DFT results

With DFT-r2SCAN, we obtain for FeNiRh2Pt (space group P21/m) an electrons per atom (filled shells, Fe 3d) of 6.5, a band centre from the Fermi level (filled shells, Fe 3d) of -3.64 eV, an electrons per atom (filled shells, Ni 3d) of 8.7, a band centre from the Fermi level (filled shells, Ni 3d) of -2.15 eV, an electrons per atom (filled shells, Rh 4d) of 8.3 and a band centre from the Fermi level (filled shells, Rh 4d) of -2.84 eV.